Simulation summary

Compound, Symmetry, Functional, Remark, Result, experiment
Co2NiIn7, I4/mmm, DFT-r2SCAN, -, density 8.25 g/cm³; energy above competing phases 30 meV/atom; cohesive energy 3.13 eV/atom; states at Fermi level 0.34 per eV per atom, -
TlAlO2, Fd-3m, DFT-r2SCAN, -, density 6.84 g/cm³; energy above competing phases 58 meV/atom; cohesive energy 5.11 eV/atom, -
chalcopyrite ZnGeAs2, -, DFT-r2SCAN, -, density 5.29 g/cm³; energy above competing phases -61 meV/atom; cohesive energy 2.99 eV/atom, density 5.32 g/cm³ (chalcopyrite)
Ba7CuFe8As16O44, Amm2, r²SCAN+U, -, density 4.60 g/cm³; energy above competing phases 19 meV/atom, -
a-(Zr0.41Si0.29Hf0.25Ti0.05)O2, -, r²SCAN+rVV10, a learned potential made the glass, density 5.413 g/cm³; Young's modulus 106 GPa; mean coordination of the cations 5.53; mean bond length 2.003 Å; formation energy -3.42 eV/atom, -
Ti2N, R-3m, r²SCAN+D3, -, density 4.96 g/cm³; energy above competing phases 80 meV/atom; states at Fermi level 0.40 per eV per atom, Ti2N (P42/mnm): density 4.913 g/cm³ (X-ray density)
W3Ni, Cmmm, DFT-r2SCAN, -, density 17.36 g/cm³; energy above competing phases 127 meV/atom; cohesive energy 7.03 eV/atom; states at Fermi level 0.66 per eV per atom, -
CuSiF6, P-31c, DFT-r2SCAN, -, density 4.073 g/cm³; mean distance to the nearest neighbour 1.737 Å; lattice constant a 4.701 Å; lattice constant c 8.762 Å; mean distance from the Si site to its 6 nearest neighbours 1.696 Å, -
Ba3Ni, Cmmm, r²SCAN+rVV10, elastically unstable, density 4.11 g/cm³, -
ZnTiSb2O6, P1, r²SCAN+rVV10, -, density 5.58 g/cm³; energy above competing phases 55 meV/atom; cohesive energy 4.95 eV/atom, -
a-Al-Si-Zr-O (cation ratio Al:Si:Zr = 76:12:12), -, r²SCAN+rVV10, a learned potential made the glass, density 3.42 g/cm³, -
Li2Co(CO3)2, Fdd2, r²SCAN+U, -, density 2.69 g/cm³; energy above competing phases 42 meV/atom, -
MgMoF8, P-3, r²SCAN+rVV10, -, density 3.51 g/cm³; energy above competing phases 29 meV/atom; cohesive energy 4.52 eV/atom, -
D022 VAl3, I4/mmm, DFT-r2SCAN, -, density 3.79 g/cm³; energy above competing phases -108 meV/atom; cohesive energy 4.20 eV/atom; states at Fermi level 0.17 per eV per atom, -
amorphous Hf92Lu8 oxynitride with 50% N, -, r²SCAN+rVV10, a learned potential made the glass, density 10.03 g/cm³; Young's modulus 160 GPa; mean coordination of the cations 5.85; mean bond length 2.144 Å; formation energy -2.70 eV/atom, -
MgScTi6N8, Fm-3m, DFT-r2SCAN, -, density 5.02 g/cm³; energy above competing phases 29 meV/atom; cohesive energy 6.37 eV/atom; states at Fermi level 0.30 per eV per atom, -